Computed values

PBE+U run on GdTaO4 (space group P2/c) (remark: other calculations of this phase find no net moment) finished: magnetic moment = 7.00 μB/formula unit
r²SCAN run on HoNi6Pt24Pb (space group P4/mmm) (remark: 4f moments left out) finished: magnetic moment = 0.00 μB/formula unit
r²SCAN run on orthorhombic BaZnCl4 (barium zinc chloride) (space group Pnna, No. 52) finished: magnetic moment = 0.00 μB/formula unit
r²SCAN run on hexagonal ZnTi4N3 (zinc titanium nitride) (space group P6_3/mmc, No. 194) finished: magnetic moment = 0.00 μB/formula unit
r²SCAN run on trigonal NaAgTcF6 (sodium silver technetium fluoride) (space group P-31c, No. 163) finished: magnetic moment = 0.00 μB/formula unit
r²SCAN run on NaAlSe2 (space group I-42d) finished: magnetic moment = 0.00 μB/formula unit
r2SCAN+rVV10 run on B3ON2F (space group Cc) finished: magnetic moment = 0.00 μB/formula unit
GGA-PBE run on hexagonal Er3V2B10 (erbium vanadium boride) (space group P6/mmm, No. 191) (remark: 4f moments left out) finished: magnetic moment = 0.00 μB/formula unit
HSEsol run on Bi2InSe4I (space group C2/m) finished: magnetic moment = 0.00 μB/formula unit
r²SCAN run on cubic Ca4TiAs4 (calcium titanium arsenide) (space group P-43n, No. 218) finished: magnetic moment = 0.00 μB/formula unit
GGA-PBE run on chalcopyrite MgSnP2 finished: magnetic moment = 0.00 μB/formula unit
r²SCAN run on monoclinic RbY(TeO3)2 (space group P2_1/c, No. 14) finished: magnetic moment = 0.00 μB/formula unit